1. trigonal Tl5Gd3O12 in P-3m1: DFT-r2SCAN calculated density 9.12 g/cm³, energy above the lowest-energy combination of other phases 40 meV per atom, cohesion energy 4.67 eV/atom, N(EF) 0.13 per eV per atom
2. trigonal Cr2Cd2C in P-3m1: DFT-PBEsol calculated density 8.38 g/cm³, energy above the lowest-energy combination of other phases 110 meV per atom, N(EF) 0.82 per eV per atom
3. trigonal CoTi2Te5 in P-3m1: r2SCAN+rVV10 calculated density 6.44 g/cm³, energy above the lowest-energy combination of other phases 27 meV per atom, cohesion energy 4.05 eV/atom, N(EF) 0.46 per eV per atom
4. a-Ge–As–Se (37 at.% Ge, 23 at.% As and 40 at.% Se): r2SCAN+rVV10 (remark: a learned potential made the glass) mass density (ρ) 4.71 g/cm³